calcite CaCO3: calculated and measured properties

C33. In the lab it is 84.3 GPa (calcite, single crystal), 85.2 GPa (calcite) and 84 GPa (calcite). Calculations give 77.5 GPa with revPBE, 90.6 GPa with r2SCAN+D4, 85.89 GPa with PBEsol, 83.7 GPa with AM05, 82.5 GPa with PBE, 87.9 GPa with PBE0, 85.4 GPa with vdW-DF2, 87.9 GPa with HSE06, 89.5 GPa with r2SCAN, 81.6 GPa with BLYP, 90.7 GPa with HSEsol, 94.1 GPa with LDA, 86.2 GPa with rev-vdW-DF2 and 80.1 GPa with revPBE+D3.

Young's modulus. Experiment gives 85 GPa (calcite) and 88.3 GPa (polycrystal, pressed powder compact, 8 um particles, extrapolated to zero porosity, beam bending). Calculations give 87.3 GPa with rVV10, 89.4 GPa with HSE06, 92.6 GPa with LAK, 86.24 GPa with PBEsol, 83 GPa with PBE, 89 GPa with r2SCAN, 83.7 GPa with BLYP, 77.9 GPa with RPBE, 85.7 GPa with vdW-DF-cx, 87.3 GPa with optB86b-vdW, 89.5 GPa with PBE0, 91.3 GPa with LDA, 89.3 GPa with r2SCAN+D3 and 84.6 GPa with revPBE+D3.

Bulk modulus. In the lab it is 73.3 GPa (calcite, 298 K), 74.7 GPa (adiabatic), 73 GPa (calcite, 298 K, adiabatic, polycrystalline average) and 71 GPa (calcite). Calculations give 75.4 GPa with HSE06, Reuss's bound, as under hydrostatic pressure, 80.8 GPa with SCAN, Reuss's bound, as under hydrostatic pressure, 81.12 GPa with PBEsol, 80.3 GPa with r2SCANh, Reuss's bound, as under hydrostatic pressure, 83 GPa with r2SCAN, 81.4 GPa with r2SCAN+D3, Reuss's bound, as under hydrostatic pressure, 77.4 GPa with optB86b-vdW, Reuss's bound, as under hydrostatic pressure, 70.5 GPa with PBE, Reuss's bound, as under hydrostatic pressure, 75.6 GPa with PBE0, Reuss's bound, as under hydrostatic pressure, 80.6 GPa with HSE06+D3, Reuss's bound, as under hydrostatic pressure, 84.1 GPa with LAK, Reuss's bound, as under hydrostatic pressure, 78.9 GPa with HSE06, 73.9 GPa with vdW-DF2, Reuss's bound, as under hydrostatic pressure and 73.6 GPa with PBE.

Lattice thermal conductivity at 300 K. Experiment gives 4.64 W/(m K) (thermal conductivity, calcite), 3.6 W/(m K) (thermal conductivity, calcite, 298 K, average of literature measurements, mostly 20-35 C) and 3.57 W/(m K) (thermal conductivity, calcite). Calculations give 3.034 W/(m K) with r2SCAN, 3.53 W/(m K) with Boltzmann equation in PET-MAD, on a structure that the potential relaxed and DFT didn't, by the Boltzmann equation in a learned potential, 2.79 W/(m K) with Boltzmann equation in r2SCAN, 3.078 W/(m K) with PET-OMAD-S (machine-learned potential), 3.288 W/(m K) with PET-MAD-S 1.6 (machine-learned potential), 3.046 W/(m K) with PBEsol and 4.319 W/(m K) with PET-OMat-S (machine-learned potential).

Transverse speed of sound. Experiment gives 3.36 km/s (calcite, isotropic polycrystal average). Calculations give 3.51 km/s with r2SCAN and 3.458 km/s with PBEsol.

Longitudinal speed of sound. Measurements give 6.64 km/s (calcite, isotropic average), 6.53 km/s (calcite, isotropic polycrystalline average) and 6.609 km/s (calcite, 298 K, Hill average from measured single-crystal stiffnesses, ultrasonic pulse). Calculations give 6.86 km/s with r2SCAN and 6.764 km/s with PBEsol.

Poisson's ratio. In the lab it is 0.31 (calcite, isotropic average). Calculations give 0.335 with LDA, 0.315 with revTPSS, 0.311 with HSE06, 0.311 with vdW-DF2, 0.312 with PBE, 0.32 with r2SCAN, 0.322 with r2SCANh, 0.311 with PBE0, 0.328 with r2SCAN+rVV10, 0.324 with r2SCAN+D4, 0.323 with PBEsol, 0.326 with r2SCAN+D3, 0.319 with HSEsol and 0.319 with vdW-DF-cx.

C11. Measurements give 144 GPa (single crystal, at 273 or 293 K) and 149.4 GPa (calcite). Calculations give 164 GPa with r2SCAN+D3, 162 GPa with r2SCANh, 160 GPa with r2SCAN, 175 GPa with LDA, 160 GPa with rVV10, 155 GPa with PBE0, 157 GPa with rev-vdW-DF2, 155 GPa with HSE06, 144 GPa with PBE, 154 GPa with PBE+D3, 165 GPa with r2SCAN+rVV10, 156.8 GPa with PBEsol, 160 GPa with SCAN and 149 GPa with AM05.

C13. Measurements give 51.1 GPa (calcite) and 53.5 GPa (calcite). Calculations give 65.3 GPa with LAK, 42.4 GPa with RPBE, 70.5 GPa with LDA, 62.1 GPa with r2SCAN0, 59.79 GPa with PBEsol, 44 GPa with revPBE, 62.2 GPa with SCAN, 51.6 GPa with PBE, 55.4 GPa with HSE06, 60.4 GPa with optB88-vdW, 60.7 GPa with r2SCAN, 54.8 GPa with vdW-DF2, 61.4 GPa with r2SCANh and 55.7 GPa with PBE0.

Static dielectric constant. In the lab it is 8 (calcite, 300 K) and 8.67 (calcite). Calculations give 8.45 with r2SCAN, 8.57 with r2SCAN+D4, 7.79 with PBE0, 7.8 with HSE06, 7.96 with HSEsol, 8.17 with r2SCANh, 8.86 with r2SCAN+rVV10, 8.544 with PBE+U, 8.464 with PBE, 7.51 with B3LYP, 8.717 with PBEsol, 8.99 with LDA, 8.14 with BLYP and 7.83 with r2SCAN0.